rhombohedral calcium zirconium oxide Ca$_2$Zr$_7$O$_{16}$ [R-3] was studied in DFT (r2SCAN), where its Ca RMS displacement per axis at 298 K equals 0.085 Å, its Zr RMS displacement per axis at 298 K equals 0.057 Å and its O RMS displacement per axis at 298 K equals 0.076 Å. rhombohedral cesium potassium vanadium fluoride Cs$_2$KVF$_6$ [R-3m] was studied in r²SCAN+U, where its Cs RMS displacement per axis at 298 K equals 0.135 Å, its K RMS displacement per axis at 298 K equals 0.110 Å, its V RMS displacement per axis at 298 K equals 0.093 Å and its F RMS displacement per axis at 298 K equals 0.150 Å. Within r²SCAN+U, monoclinic MgNiSi$_2$O$_6$ [C2/c] is found to have a Mg RMS displacement per axis at 298 K of 0.077 Å, a Ni RMS displacement per axis at 298 K of 0.063 Å, a Si RMS displacement per axis at 298 K of 0.058 Å and an O RMS displacement per axis at 298 K of 0.071 Å. tetragonal Zr-Cu compound Zr$_3$Cu [P4/mmm] was studied in DFT (r2SCAN), where its Zr RMS displacement per axis at 298 K equals 0.083 Å and its Cu RMS displacement per axis at 298 K equals 0.122 Å. K3MnH5 [I4/mcm] was studied in DFT (r2SCAN), where its K RMS displacement per axis at 298 K equals 0.164 Å, its Mn RMS displacement per axis at 298 K equals 0.139 Å and its H RMS displacement per axis at 298 K equals 0.254 Å. Zr5Ge3 [P63/mcm] was studied in DFT (r2SCAN), where its Zr RMS displacement per axis at 298 K equals 0.066 Å and its Ge RMS displacement per axis at 298 K equals 0.069 Å. Within DFT (r2SCAN), cubic silver zinc manganese selenide AgZnMn$_4$Se$_8$ [F-43m] is found to have an Ag RMS displacement per axis at 298 K of 0.132 Å, a Zn RMS displacement per axis at 298 K of 0.113 Å, a Mn RMS displacement per axis at 298 K of 0.107 Å and a Se RMS displacement per axis at 298 K of 0.109 Å.